Simulation summary

| Formula | Space group | Case | Method | Result |
|---|---|---|---|---|
| tetragonal Ba4SnP4 | P42/nmc, #137 | 119Sn nuclear gamma resonance (NGR) spectrum | r2SCAN+rVV10 | isomer shift against CaSnO3 or SnO2 (Sn) 1.59 mm/s; quadrupole splitting (Sn) 0.00 mm/s; field gradient Vzz (Sn) 0.021 ×10²¹ V/m²; field gradient's asymmetry (Sn) 0.00 |
| orthorhombic PbSn2Po3 | Immm, #71 | 119Sn nuclear gamma resonance (NGR) spectrum | r2SCAN+rVV10 | isomer shift against CaSnO3 or SnO2 (Sn) 3.41 mm/s |
| Cs3Sn2I5Cl2 | I4/mmm | 119Sn Mössbauer spectrum | r2SCAN+rVV10 | isomer shift against CaSnO3 or SnO2 (Sn) 3.89 mm/s; quadrupole splitting (Sn) 0.01 mm/s; field gradient Vzz (Sn) -0.169 ×10²¹ V/m²; field gradient's asymmetry (Sn) 0.00 |
| Y2SnN | R-3m | 119Sn Mössbauer spectrum | r2SCAN | isomer shift against CaSnO3 or SnO2 (Sn) 2.19 mm/s; quadrupole splitting (Sn) 3.01 mm/s; field gradient Vzz (Sn) -36.3 ×10²¹ V/m²; field gradient's asymmetry (Sn) 0.00 |
| Ni6Sn2P | P-62m | 119Sn Mössbauer spectrum | r2SCAN | isomer shift against CaSnO3 or SnO2 (Sn) 1.54 mm/s; quadrupole splitting (Sn) -0.98 mm/s; field gradient Vzz (Sn) 11.8 ×10²¹ V/m²; field gradient's asymmetry (Sn) 0.00 |
| orthorhombic Pd2SnSb | Pbcm, #57 | 119Sn nuclear gamma resonance (NGR) spectrum | r2SCAN | isomer shift against CaSnO3 or SnO2 (Sn) 1.97 mm/s; quadrupole splitting (Sn) -0.38 mm/s; field gradient Vzz (Sn) 4.51 ×10²¹ V/m²; field gradient's asymmetry (Sn) 0.35 |
| monoclinic SnNb4Se8 | C2/m, #12 | 119Sn nuclear gamma resonance (NGR) spectrum | r2SCAN+rVV10 | isomer shift against CaSnO3 or SnO2 (Sn) 3.71 mm/s; quadrupole splitting (Sn) -0.15 mm/s; field gradient Vzz (Sn) 1.72 ×10²¹ V/m²; field gradient's asymmetry (Sn) 0.45 |
| cubic Rh7Sn | Fm-3m, #225 | 119Sn nuclear gamma resonance (NGR) spectrum | r2SCAN | isomer shift against CaSnO3 or SnO2 (Sn) 1.26 mm/s; quadrupole splitting (Sn) 0.00 mm/s |
| orthorhombic Ca3Au7Sn2Ge2 | Imm2, #44 | 119Sn nuclear gamma resonance (NGR) spectrum | r2SCAN | isomer shift against CaSnO3 or SnO2 (Sn) 1.97 mm/s; quadrupole splitting (Sn) -0.91 mm/s; field gradient Vzz (Sn) 10.2 ×10²¹ V/m²; field gradient's asymmetry (Sn) 0.71 |
| rhombohedral Zr5Sn2C3 | R-3m, #166 | 119Sn nuclear gamma resonance (NGR) spectrum | r2SCAN | isomer shift against CaSnO3 or SnO2 (Sn) 2.08 mm/s; quadrupole splitting (Sn) 2.60 mm/s; field gradient Vzz (Sn) -31.4 ×10²¹ V/m²; field gradient's asymmetry (Sn) 0.00 |
| Zr4Ru5Sn | P4/mmm | 119Sn Mössbauer spectrum | r2SCAN | isomer shift against CaSnO3 or SnO2 (Sn) 1.29 mm/s; quadrupole splitting (Sn) 0.76 mm/s; field gradient Vzz (Sn) -9.12 ×10²¹ V/m²; field gradient's asymmetry (Sn) 0.00 |
| MgIn4SnSe8 | R3m | 119Sn Mössbauer spectrum | r2SCAN+rVV10 | isomer shift against CaSnO3 or SnO2 (Sn) 3.62 mm/s; quadrupole splitting (Sn) 0.14 mm/s; field gradient Vzz (Sn) -1.69 ×10²¹ V/m²; field gradient's asymmetry (Sn) 0.00 |
| tetragonal Mg4Pd15Sn | P4/mmm, #123 | 119Sn nuclear gamma resonance (NGR) spectrum | r2SCAN | isomer shift against CaSnO3 or SnO2 (Sn) 1.68 mm/s; quadrupole splitting (Sn) 0.06 mm/s; field gradient Vzz (Sn) -0.73 ×10²¹ V/m²; field gradient's asymmetry (Sn) 0.00 |
| orthorhombic Sc4GaSnN | Cmcm, #63 | 119Sn nuclear gamma resonance (NGR) spectrum | r2SCAN | isomer shift against CaSnO3 or SnO2 (Sn) 1.77 mm/s; quadrupole splitting (Sn) 0.38 mm/s; field gradient Vzz (Sn) -4.56 ×10²¹ V/m²; field gradient's asymmetry (Sn) 0.17 |
| tetragonal BaPt2SnSb | P4/nmm, #129 | 119Sn nuclear gamma resonance (NGR) spectrum | r2SCAN | isomer shift against CaSnO3 or SnO2 (Sn) 1.79 mm/s; quadrupole splitting (Sn) 0.85 mm/s; field gradient Vzz (Sn) -10.2 ×10²¹ V/m²; field gradient's asymmetry (Sn) 0.00 |
| orthorhombic AgBi2SnSe5 | Cmc21, #36 | 119Sn nuclear gamma resonance (NGR) spectrum | r2SCAN+rVV10 | isomer shift against CaSnO3 or SnO2 (Sn) 2.61 mm/s; quadrupole splitting (Sn) -0.02 mm/s; field gradient Vzz (Sn) 0.25 ×10²¹ V/m²; field gradient's asymmetry (Sn) 0.65 |
| orthorhombic YCuSnTe3 | Pnma, #62 | 119Sn nuclear gamma resonance (NGR) spectrum | r2SCAN+rVV10 | isomer shift against CaSnO3 or SnO2 (Sn) 3.73 mm/s; quadrupole splitting (Sn) -0.29 mm/s; field gradient Vzz (Sn) 3.33 ×10²¹ V/m²; field gradient's asymmetry (Sn) 0.56 |
| orthorhombic Na2AgSnBr5 | Cmc21, #36 | 119Sn nuclear gamma resonance (NGR) spectrum | r2SCAN+rVV10 | isomer shift against CaSnO3 or SnO2 (Sn) 4.21 mm/s; quadrupole splitting (Sn) 0.50 mm/s; field gradient Vzz (Sn) -6.03 ×10²¹ V/m²; field gradient's asymmetry (Sn) 0.14 |
| orthorhombic Ba3Al2SnGe | Imm2, #44 | 119Sn nuclear gamma resonance (NGR) spectrum | r2SCAN | isomer shift against CaSnO3 or SnO2 (Sn) 1.86 mm/s; quadrupole splitting (Sn) 0.39 mm/s; field gradient Vzz (Sn) -4.42 ×10²¹ V/m²; field gradient's asymmetry (Sn) 0.56 |
| rhombohedral ordered SnTe0.5S0.5 | R-3m, #166 | 119Sn nuclear gamma resonance (NGR) spectrum | r2SCAN+rVV10 | isomer shift against CaSnO3 or SnO2 (Sn) 3.63 mm/s; quadrupole splitting (Sn) 0.04 mm/s; field gradient's asymmetry (Sn) 0.00 |
| orthorhombic Y2AlSn | Amm2, #38 | 119Sn nuclear gamma resonance (NGR) spectrum | r2SCAN | isomer shift against CaSnO3 or SnO2 (Sn) 1.75 mm/s; quadrupole splitting (Sn) 0.56 mm/s; field gradient Vzz (Sn) -6.78 ×10²¹ V/m²; field gradient's asymmetry (Sn) 0.16 |
| BaMgAl2Sn | Imm2 | 119Sn Mössbauer spectrum | r2SCAN | isomer shift against CaSnO3 or SnO2 (Sn) 1.87 mm/s; quadrupole splitting (Sn) 1.26 mm/s; field gradient Vzz (Sn) -15.1 ×10²¹ V/m²; field gradient's asymmetry (Sn) 0.16 |
| hexagonal V4AuSnC2 | P-6m2, #187 | 119Sn nuclear gamma resonance (NGR) spectrum | r2SCAN | isomer shift against CaSnO3 or SnO2 (Sn) 1.94 mm/s; quadrupole splitting (Sn) 2.23 mm/s; field gradient Vzz (Sn) -27.0 ×10²¹ V/m²; field gradient's asymmetry (Sn) 0.02 |